Crystal & Space group & Method & Result \\
\hline
TaTiGe (tantalum titanium germanide) & I4/mmm & HSE12s & unit-cell volume (12 atoms) 193.0 Å³ \\
ScPdGa intermetallic & P$\bar{6}$m2 & WC & unit-cell volume (3 atoms) 50.85 Å³ \\